Within r2SCAN+SOC, p-type carriers in Ga2TeS2 (I4_1md, #109) is found to have a Seebeck coefficient at 600 K and a carrier concentration of 1e+18 cm⁻³ of 744 uV/K, a Seebeck coefficient at 600 K and a carrier concentration of 1e+19 cm⁻³ of 546 uV/K, a Seebeck coefficient at 600 K and a carrier concentration of 1e+20 cm⁻³ of 352 uV/K and a Seebeck coefficient at 600 K and a carrier concentration of 1e+21 cm⁻³ of 170 uV/K.
Within r2SCAN+SOC, holes in A-type Y2O3 (P-3m1) is found to have a Seebeck coefficient at 600 K and a carrier concentration of 1e+18 cm⁻³ of 690 uV/K, a Seebeck coefficient at 600 K and a carrier concentration of 1e+19 cm⁻³ of 493 uV/K, a Seebeck coefficient at 600 K and a carrier concentration of 1e+20 cm⁻³ of 307 uV/K and a Seebeck coefficient at 600 K and a carrier concentration of 1e+21 cm⁻³ of 171 uV/K.